compound	symmetry	system	method	remark	result
Co3Mg/a-ZrO2	-	-	r2SCAN with HSE06 band edges	a learned potential made the glass; doubtful	hole barrier 4.328 eV
Cmcm ZrGe2(010)/F-43m GaN(110) junction	-	-	r2SCAN+rVV10	-	shortest distance across 2.17 Å; interface dipole -0.87 eV
Fe6CoRh4Ga	P2/m, No. 10	-	r²SCAN	-	density 9.40 g/cm³; cohesive energy 5.06 eV/atom; states at Fermi level 0.32 per eV per atom
Mn4Ta2O9	Cc, No. 9	-	r2SCAN+U shifted to the HSE06 gap	-	refractive index at 589 nm (at 27° from a) 2.14; refractive index at 589 nm (at 30° from c) 2.17; refractive index at 589 nm (along b) 2.18
V2FeNi	P4/mmm	-	r²SCAN	-	states at the Fermi level 1.12 per eV per atom
Sc2In4O9	P-3c1	In vacancy, site 4d at 1/3 2/3 0.02, in the growth that favours it most	r2SCAN with HSE06 band edges	further charges may be stable	formation energy with Fermi level at valence band top (charge +3) 2.87 eV; formation energy with Fermi level at valence band top (charge +2) 3.38 eV; formation energy with Fermi level at valence band top (charge +1) 4.50 eV; formation energy with Fermi level at valence band top (charge 0) 5.98 eV; formation energy with Fermi level at valence band top (charge -1) 7.42 eV; formation energy with Fermi level at valence band top (charge -2) 8.69 eV
BiNbO4	Cmc21	(010) surface, ending in O over Bi	r²SCAN	-	tensile surface stress averaged over directions -2.9 N/m
CuSc5Se8	F-43m	-	r²SCAN	-	mean Bader charge (Cu) 0.50 e; mean Bader charge (Sc) 1.81 e; mean Bader charge (Se) -1.19 e
AgAlSnTe4	I-4	electrons	r2SCAN + spin-orbit coupling	The undoped crystal's own electrons and holes change the coefficient by 10 μV/K or more up to 10¹⁹ per cm³ at 900 K, and the second set's often at heavier doping and lower temperature too. Those values hang on the gap, and on giving electrons and holes the same relaxation time. r2SCAN usually makes a gap too narrow. HSE06 gives these bands a gap of 0.96 eV	Seebeck coefficient at 900 K (doping 1e+18 per cm³) -214 μV/K; Seebeck coefficient at 900 K (doping 1e+19 per cm³) -338 μV/K; Seebeck coefficient at 900 K (doping 1e+20 per cm³) -180 μV/K; Seebeck coefficient at 900 K (doping 1e+21 per cm³) -90 μV/K
YCo3Si2	P6/mmm, No. 191	-	r²SCAN	-	mean Bader basin volume (Y) 14.0 Å³; mean Bader basin volume (Co) 13.7 Å³; mean Bader basin volume (Si) 12.4 Å³
HgPuO4	P21/c, No. 14	-	r2SCAN shifted to the HSE06 gap	-	calculated onset above band gap 0.23 eV; onset of direct absorption at 10 per μm 3.60 eV; direct absorption at 589 nm 0.00 per μm; efficiency of an ideal solar cell 0.5 μm thick by direct absorption 9.4 %
CdInSbTe	R3m, No. 160	-	derived from AMSET without the carriers' screening of phonons (r2SCAN's bands fitted to HSE06's, with spin-orbit coupling), and from the phonons' Boltzmann equation (r2SCAN+rVV10)	-	peak figure of merit with holes at 600 K for the lattice scaled from 300 K 0.333
HfTi3Al3	P63/m	-	r²SCAN	-	colour CIELAB (L*) 78; colour CIELAB (a*) 1; colour CIELAB (b*) -2; colour CIELAB (C*) 2
SrRuF6	P-1, No. 2	-	HSE	-	electronic permittivity 2.61; refractive index 1.62; birefringence 0.073; reflectance below the gap 0.056; electronic polarisability 8.58 Å³ per formula unit
Ge2N2O	Cmc21, No. 36	uniaxial strain ∥ [010]: -1%	r²SCAN	without LO-TO splitting	highest zone-center phonon frequency 912 cm⁻¹
CaPdSiN	P4/nmm, No. 129	-	PET-OMAD-S (machine-learned potential)	-	lowest optical phonon at the zone centre (negative if imaginary) 119.8 cm⁻¹